Simulation summary

SSeSr$_{2}$ (space group No. 160) was studied in vdW-DF3-opt1, where its conventional cell volume (hexagonal axes) equals 339.2 Å³ and its number of formula units Z equals 3.
Within GGA-PBE, zinc-blende ZnSe (space group F-43m) is found to have a conventional cell volume (8 atoms) of 187.8 Å³.
Within r²SCAN, Au$_{2}$Ba$_{2}$Cu$_{10}$La$_{5}$ (space group No. 166) is found to have a conventional cell volume (hexagonal axes, Z = 3) of 1389 Å³ and a volume per atom of 24.37 Å³.
Within r2SCAN+rVV10, Cs$_{2}$CuS$_{4}$V (space group No. 44) is found to have a conventional cell volume of 450.9 Å³ and a number of atoms in the cell of 16.
Within MACE-MPA-0 (machine-learned potential), MgO$_{6}$Zn$_{5}$ (space group No. 146) is found to have a conventional cell volume (hexagonal axes) of 445.0 Å³ and a number of atoms in the cell of 36.
Within r²SCAN, Ni$_{5}$Si$_{3}$ (space group No. 193) is found to have a conventional cell volume of 177.9 Å³, a number of atoms in the cell of 16 and a volume per atom of 11.12 Å³.
Ba2CaWO6 (space group Fm-3m) was studied in PBE0, where its conventional cell volume (Z = 4) equals 592.0 Å³.
Within r²SCAN, zinc-blende aluminum arsenide (space group No. 216) is found to have a conventional cell volume (8 atoms) of 182.9 Å³.
Within r²SCAN, Sr2YAg5S6 (space group C2/m) is found to have a conventional cell volume (28 atoms) of 619.6 Å³ and a volume per atom of 22.13 Å³.
Al$_{2}$CaO$_{10}$Si$_{3}$ (space group No. 9) was studied in r²SCAN, where its conventional cell volume equals 913.3 Å³ and its number of atoms in the cell equals 64.
Sr4Se3S (space group Pm-3m) was studied in LDA, where its conventional cell volume equals 225.1 Å³ and its number of atoms in the cell equals 8.
Within RPBE, AgBiP2S6 (space group P-1) (remark: it relaxed far from the starting structure) is found to have a conventional cell volume (20 atoms) of 644.8 Å³.